Calculated properties

Task: estimate the r2SCAN+U shifted to the HSE06 gap result for Ra2MnB6O12 (R-3).
Answer: optical absorption edge at 1 μm⁻¹ (direct transitions only) 6.01 eV, theoretical energy difference ΔE (absorption onset minus band gap) 1.13 eV, optical absorption edge at 10 μm⁻¹ (direct transitions only) 7.70 eV, α_dir(589 nm) 0.00 per μm and photovoltaic efficiency limit of a 0.5 μm film from direct optical transitions 0.0 %

Task: estimate the r2SCAN result for RbKZrCl₃F₃ (#147).
Answer: shear modulus μ 7 GPa and elastic modulus (E) 17 GPa

Q: What does HSE06 give for rock-salt InN (Fm-3m) (+1% uniaxial strain along [111])?
A: The lattice parameter a is 4.648 Å, the theoretical density is 8.523 g/cm^3, the mean nearest-neighbour distance is 2.324 Å, the shortest N nearest-neighbour distance is 2.324 Å, the longest N–X distance (X = first-shell neighbor) is 2.324 Å and the mean strain normal to the load axis is -0.201 %.
When unstrained InN (P63mc) is measured, the density is 6.81 g/cm³ (298 K).

Task: estimate the r2SCAN result for Ca₃MgIn₃ (#12).
Answer: mean Ca Bader volume 17.1 Å³, mean Mg Bader volume 10.8 Å³ and mean In Bader volume 48.9 Å³